crystal & symmetry & lab value & theory & result \\
\hline
BaSi6N8 & Imm2 & - & r2SCAN shifted to the HSE06 gap & refractive index at long wavelengths 2.05; electronic permittivity 4.21; refractive index at 589 nm 2.09; birefringence at long wavelengths 0.035; birefringence at 589 nm 0.040; Abbe number 38 \\
CsSrBr2Cl & P4/mmm & - & r2SCAN+rVV10 shifted to the HSE06 gap & refractive index at long wavelengths 1.65; electronic permittivity 2.74; refractive index at 589 nm 1.68; birefringence at long wavelengths 0.012; birefringence at 589 nm 0.013; Abbe number 38 \\
Tl$_2$HI$_2$ & No. 12 & - & r2SCAN+rVV10 shifted to the HSE06 gap & refractive index at long wavelengths 2.41; electronic permittivity 5.81; refractive index at 589 nm 2.63; birefringence at long wavelengths 0.132; birefringence at 589 nm 0.177; onset of direct absorption at 1 per μm 2.69 eV \\
Li2CeNpF8 & I-4 & - & r2SCAN+U shifted to the HSE06 gap & refractive index at long wavelengths 1.53; electronic permittivity 2.33; refractive index at 589 nm 1.54; birefringence at long wavelengths 0.033; birefringence at 589 nm 0.038; Abbe number 58 \\
C$_{16}$H$_4$N$_4$Cl$_4$ & No. 2 & - & r2SCAN+rVV10 shifted to the HSE06 gap & refractive index at long wavelengths 2.25; electronic permittivity 5.08; refractive index at 589 nm 2.99; birefringence at long wavelengths 1.393; birefringence at 589 nm 2.805; onset of direct absorption at 1 per μm 2.28 eV \\
8H-barium manganite & No. 194 & - & r2SCAN+U shifted to the HSE06 gap & refractive index at long wavelengths 2.25; electronic permittivity 5.05; refractive index at 589 nm 2.35; birefringence at long wavelengths 0.166; birefringence at 589 nm 0.198; Abbe number 15 \\
Cs3NbF6 & P-1 & - & r2SCAN shifted to the HSE06 gap & refractive index at long wavelengths 1.53; electronic permittivity 2.34; refractive index at 589 nm 1.54; birefringence at long wavelengths 0.020; birefringence at 589 nm 0.023; onset of direct absorption at 1 per μm 4.25 eV \\
SrYCuSe$_3$ & No. 63 & - & r2SCAN shifted to the HSE06 gap & refractive index at long wavelengths 2.54; electronic permittivity 6.47; refractive index at 589 nm 2.75; birefringence at long wavelengths 0.072; birefringence at 589 nm 0.087; onset of direct absorption at 1 per μm 2.62 eV \\
BaGeS$_2$ & No. 26 & - & r2SCAN+rVV10 shifted to the HSE06 gap & refractive index at long wavelengths 2.70; electronic permittivity 7.27; refractive index at 589 nm 3.34; birefringence at long wavelengths 0.410; birefringence at 589 nm 1.294; onset of direct absorption at 1 per μm 1.66 eV \\
Na2CdTiO4 & I-4 & - & r2SCAN shifted to the HSE06 gap & refractive index at long wavelengths 1.77; electronic permittivity 3.14; refractive index at 589 nm 1.81; birefringence at long wavelengths 0.017; birefringence at 589 nm 0.019; Abbe number 32 \\
Na4NiPd3O8 & C2/m & - & r2SCAN+U shifted to the HSE06 gap & refractive index at long wavelengths 2.48; electronic permittivity 6.13; refractive index at 589 nm 2.67; birefringence at long wavelengths 0.532; birefringence at 589 nm 0.871; onset of direct absorption at 1 per μm 1.83 eV \\
Ba2TiPoO6 & Fm-3m & - & r2SCAN shifted to the HSE06 gap & refractive index at long wavelengths 2.32; electronic permittivity 5.38; refractive index at 589 nm 2.42; Abbe number 17; onset of direct absorption at 1 per μm 3.51 eV; calculated onset above band gap 0.14 eV \\
C17H18N4S & P-1 & - & r2SCAN+rVV10 shifted to the HSE06 gap & refractive index at long wavelengths 1.90; electronic permittivity 3.62; refractive index at 589 nm 2.02; birefringence at long wavelengths 0.524; birefringence at 589 nm 0.674; Abbe number 8.6 \\
KPb$_2$NpCl$_8$ & No. 10 & - & r2SCAN+rVV10 shifted to the HSE06 gap & refractive index at long wavelengths 1.84; electronic permittivity 3.38; refractive index at 589 nm 1.89; birefringence at long wavelengths 0.069; birefringence at 589 nm 0.082; Abbe number 22 \\
CaMnOS & No. 36 & - & r2SCAN shifted to the HSE06 gap & refractive index at long wavelengths 2.11; electronic permittivity 4.45; refractive index at 589 nm 2.19; birefringence at long wavelengths 0.107; birefringence at 589 nm 0.133; Abbe number 18 \\
Na4Cr2O8·3H2O & Fdd2 & - & r2SCAN shifted to the HSE06 gap & refractive index at long wavelengths 1.79; electronic permittivity 3.20; refractive index at 589 nm 1.84; birefringence at long wavelengths 0.018; birefringence at 589 nm 0.021; Abbe number 20 \\
AcCrO4F & C2/m & - & r2SCAN shifted to the HSE06 gap & refractive index at long wavelengths 1.85; electronic permittivity 3.44; refractive index at 589 nm 1.91; birefringence at long wavelengths 0.083; birefringence at 589 nm 0.093; Abbe number 20 \\
Sr2LaFe3O9 & P-3m1 & - & r2SCAN+U shifted to the HSE06 gap & refractive index at long wavelengths 3.89; electronic permittivity 15.2; refractive index at 589 nm 1.74; birefringence at long wavelengths 1.086; birefringence at 589 nm 0.055; onset of direct absorption at 1 per μm 0.67 eV \\
MgCo$_2$SbO$_6$ & No. 146 & - & r2SCAN+U shifted to the HSE06 gap & refractive index at long wavelengths 2.07; electronic permittivity 4.28; refractive index at 589 nm 2.14; birefringence at long wavelengths 0.057; birefringence at 589 nm 0.064; Abbe number 21 \\
TlInCl$_2$ & No. 99 & - & r2SCAN+rVV10 shifted to the HSE06 gap & refractive index at long wavelengths 2.28; electronic permittivity 5.22; refractive index at 589 nm 2.47; birefringence at long wavelengths 0.008; birefringence at 589 nm 0.008; Abbe number 6.8 \\
RbLiPbO$_2$ & No. 12 & - & r2SCAN+rVV10 shifted to the HSE06 gap & refractive index at long wavelengths 1.96; electronic permittivity 3.83; refractive index at 589 nm 2.04; birefringence at long wavelengths 0.121; birefringence at 589 nm 0.139; Abbe number 15 \\
rubidium hexafluorogermanate & No. 186 & Rb2GeF6 (phase not stated): refractive index 1.3961 (at 589 nm, middle principal value) & r2SCAN shifted to the HSE06 gap & refractive index at long wavelengths 1.42; electronic permittivity 2.03; refractive index at 589 nm 1.43; birefringence at long wavelengths 0.004; birefringence at 589 nm 0.004; Abbe number 110 \\
MgThUO$_6$ & No. 163 & - & r2SCAN shifted to the HSE06 gap & refractive index at long wavelengths 2.02; electronic permittivity 4.07; refractive index at 589 nm 2.06; birefringence at long wavelengths 0.036; birefringence at 589 nm 0.038; Abbe number 30 \\
K$_6$HBr$_3$Cl$_2$ & No. 12 & - & r2SCAN+rVV10 shifted to the HSE06 gap & refractive index at long wavelengths 1.59; electronic permittivity 2.53; refractive index at 589 nm 1.62; birefringence at long wavelengths 0.003; birefringence at 589 nm 0.003; Abbe number 35 \\
(NH$_3$)$_2$·H$_2$O & No. 14 & - & r2SCAN+rVV10 shifted to the HSE06 gap & refractive index at long wavelengths 1.47; electronic permittivity 2.16; refractive index at 589 nm 1.48; birefringence at long wavelengths 0.043; birefringence at 589 nm 0.046; Abbe number 68 \\
KNiRuBr6 & P312 & - & r2SCAN+U+rVV10 shifted to the HSE06 gap & refractive index at long wavelengths 2.01; electronic permittivity 4.05; refractive index at 589 nm 2.16; birefringence at long wavelengths 0.132; birefringence at 589 nm 0.280; onset of direct absorption at 1 per μm 2.03 eV \\
AlCl4FK2 & P4/mmm & - & r2SCAN+rVV10 shifted to the HSE06 gap & refractive index at long wavelengths 1.59; electronic permittivity 2.54; refractive index at 589 nm 1.61; birefringence at long wavelengths 0.053; birefringence at 589 nm 0.056; Abbe number 59 \\
TlAsBr$_4$ & No. 15 & - & r2SCAN+rVV10 shifted to the HSE06 gap & refractive index at long wavelengths 2.35; electronic permittivity 5.54; refractive index at 589 nm 2.56; birefringence at long wavelengths 0.344; birefringence at 589 nm 0.531; Abbe number 7.2 \\
C8H11BO4 & P-1 & - & r2SCAN+rVV10 shifted to the HSE06 gap & refractive index at long wavelengths 1.72; electronic permittivity 2.95; refractive index at 589 nm 1.76; birefringence at long wavelengths 0.374; birefringence at 589 nm 0.428; Abbe number 23 \\
BaGe$_2$Br$_6$ & No. 12 & - & r2SCAN+rVV10 shifted to the HSE06 gap & refractive index at long wavelengths 2.22; electronic permittivity 4.95; refractive index at 589 nm 2.50; birefringence at long wavelengths 0.541; birefringence at 589 nm 1.018; onset of direct absorption at 1 per μm 2.69 eV \\
LiMg$_2$AlS$_4$ & No. 31 & - & r2SCAN shifted to the HSE06 gap & refractive index at long wavelengths 1.99; electronic permittivity 3.98; refractive index at 589 nm 2.05; birefringence at long wavelengths 0.014; birefringence at 589 nm 0.017; Abbe number 26 \\
calcium orthostannate & No. 55 & - & r2SCAN shifted to the HSE06 gap & refractive index at long wavelengths 1.87; electronic permittivity 3.48; refractive index at 589 nm 1.90; birefringence at long wavelengths 0.034; birefringence at 589 nm 0.035; Abbe number 41 \\